DFT results

According to r2SCAN+rVV10, C22H30O4S2Si2 (space group P-1) has a minimum hydrogen–carbon bond distance d_min of 1.08 Å, a distance between nearest carbon atoms of 1.22 Å, a minimum oxygen–sulfur bond distance d_min of 1.45 Å and a minimum silicon–carbon bond distance d_min of 1.85 Å.
According to r2SCAN+rVV10, KNa₂TlCl₄ (space group P2/m, monoclinic) has a minimum sodium–chlorine bond distance d_min of 2.81 Å, a minimum potassium–chlorine bond distance d_min of 3.10 Å and a minimum thallium–chlorine bond distance d_min of 3.13 Å.
At the r2SCAN level, Pu₂Ti₂O₅Se₂ (space group I4/mmm, tetragonal) shows a perceptual lightness L* of 53, a CIELAB a* of 2, a CIE 1976 b* coordinate of -4 and a chroma (C*ab) of 5.
At the optPBE-vdW level, Hf₃ZrSb₂As₂ (space group P-6m2, hexagonal) shows a near-Fermi-level density of states (DOS, window half-width ≈ 0.4 eV) of 0.294 states/eV per atom.
At the r2SCAN level, Sr2CaGa2 (space group R-3m) shows a mean atoms-in-molecules (AIM) basin volume for Sr of 22.8 Å^3, a mean atoms-in-molecules (AIM) basin volume for Ca of 20.4 Å^3 and a mean atoms-in-molecules (AIM) basin volume for Ga of 43.3 Å^3.
According to r2SCAN, ordered Ti₅Ge₁.₅Si₁.₅ (space group P-62m, hexagonal) has a V/N of 15.7 Å³ per atom.
According to r2SCAN, Gd2Re3Si5 (space group P4/mnc) has a net magnetic moment μ of 0.00 μB per atom.
According to r2SCAN+SOC, CuHg₂InS₄ (space group Pmn2₁, orthorhombic) (remark: The undoped crystal's own electrons and holes change the coefficient by 10 μV/K or more up to 10¹⁹ per cm³ at 300 K, up to 10²⁰ at 600 K and up to 10²⁰ at 900 K, and the second set's often at heavier doping and lower temperature too. Those values, of which some even have their sign reversed, hang on the gap, and on giving electrons and holes the same relaxation time. r2SCAN usually makes a gap too narrow. HSE06 gives these bands a gap of 0.73 eV) has a ratio of a-axis electrical conductivity to relaxation time at 300 K without doping of 0.57 ×10¹⁸ per Ω m s, a ratio of a-axis electrical conductivity to relaxation time at 600 K without doping of 1.6 ×10¹⁸ per Ω m s, a ratio of a-axis electrical conductivity to relaxation time at 900 K without doping of 3.1 ×10¹⁸ per Ω m s, an undoped electrical conductivity over relaxation time along the b axis at 300 K of 0.60 ×10¹⁸ per Ω m s, an undoped electrical conductivity over relaxation time along the b axis at 600 K of 1.7 ×10¹⁸ per Ω m s and an undoped electrical conductivity over relaxation time along the b axis at 900 K of 3.2 ×10¹⁸ per Ω m s.
At the r2SCAN+U level, Ni₂O(SO₄) (space group I4₁/amd, tetragonal) shows a bulk modulus K of 142 GPa.
At the r2SCAN shifted to the HSE06 gap level, Rb3TlAc2O6 (space group C2/m) shows a RI (λ = 589 nm, ⊥ ab plane) of 1.95, a refractive index along the a axis at 589 nm of 2.06 and a refractive index for 589 nm light polarised parallel to the b-axis of 2.06.
According to vdW-DF3-opt2, WPtS₂Se₂ (space group C2/m, monoclinic) has a V/N of 20.3 Å³ per atom.
According to r2SCAN+rVV10, Pm-3m RuAl(100) on P63/m Si3N4(10-10) has a shortest interatomic distance across the interface of 2.14 Å and an interface dipole of -1.18 eV.
At the r2SCAN level, Ni2Pt2GeSi (space group P4mm) shows an abs(CQ) for Ge of 21.3 MHz, a highest Ge NQR frequency of 3.55 MHz, a main component Vzz of the EFG tensor at Si of -2.29 ×10²¹ V/m² and a (Vxx − Vyy)/Vzz at the Si site of 0.00.
According to r2SCAN+rVV10, Cu3VSeS3 (space group Cmc21) has an E_form of -0.66 eV per atom.
According to r2SCAN, Hf4Co3Cu (space group Pmm2) has a number of electrons in occupied 5d states per Hf atom of 3.1, an occupied Hf 5d band center relative to the Fermi level of -2.30 eV, a number of electrons in occupied 3d states per Co atom of 7.9, an occupied Co 3d band center relative to the Fermi level of -1.93 eV, a number of electrons in occupied 3d states per Cu atom of 9.6 and an occupied Cu 3d band center relative to the Fermi level of -3.89 eV.
At the r2SCAN+rVV10 level, Bi₅CuS₈ (space group F-43m, cubic) shows a mean atoms-in-molecules (AIM) basin volume for Bi of 23.0 Å^3, a mean atoms-in-molecules (AIM) basin volume for Cu of 16.1 Å^3 and a mean atoms-in-molecules (AIM) basin volume for S of 29.7 Å^3.
According to r2SCAN with HSE06 band edges, Be-site Li (Li_{Be}) in BeSiP₂ (space group I-42d, tetragonal) (at the chemical potential limit most favorable to the defect) has a formation energy (EF = Eg/2) of 1.00 eV.
At the r2SCAN+rVV10 level, K2NaAlSb2 (space group Ibam) shows a stiffness matrix element C44 of 9.5 GPa, a stiffness matrix element C55 of 20.6 GPa and a stiffness matrix element C66 of 11.2 GPa.
At the HISS level, YbCu₂Si₂ (100) (space group I4/mmm, tetragonal) (5.9 Å thick film) shows a WF of 4.22 eV.
At the WC level, D022 TaPd3 (space group I4/mmm) shows a near-Fermi-level density of states (DOS, window half-width ≈ 0.2 eV) of 0.364 states/eV per atom and an average band velocity magnitude at EF of 5.234 10⁵ m/s.
According to mBEEF, Ti₅In₁₁ (space group P4mm, tetragonal) has a near-Fermi-level density of states (DOS, window half-width ≈ 0.4 eV) of 0.502 states/eV per atom.
At the r2SCAN+rVV10 level, a-Zr₀.₃₅Hf₀.₂₅La₀.₂₅Ti₀.₁₅O₁.₈₇₅ (remark: a learned potential made the glass; this method failed its lab check; its conductivities tend to be low) shows an Allen–Feldman thermal conductivity κAF at T = 100 K of 0.408 W/(m·K), an Allen–Feldman thermal conductivity κAF at T = 150 K of 0.570 W/(m·K), an Allen–Feldman thermal conductivity κAF at T = 200 K of 0.689 W/(m·K), an Allen–Feldman thermal conductivity κAF at T = 250 K of 0.773 W/(m·K), an Allen–Feldman thermal conductivity κAF at T = 400 K of 0.906 W/(m·K) and an Allen–Feldman thermal conductivity κAF at T = 500 K of 0.946 W/(m·K).
According to r2SCAN, Tl3CrNp2S6 (space group C2/m) has an E_form of -1.25 eV per atom.
At the PBEsol level, TiGa₂Al₃ (space group P-4m2, tetragonal) shows a lowest zone-centre optic mode frequency (negative when imaginary) of 91.48 cm-1.